Simulation summary

Calculations on HfTiSe2Te2 in Pm, No. 6 (+1.5% biaxial strain in the (100) plane, other dimensions held) with r2SCAN+D3(BJ) yield a lowest optical phonon at the zone centre (negative if imaginary) of 72.16 cm⁻¹.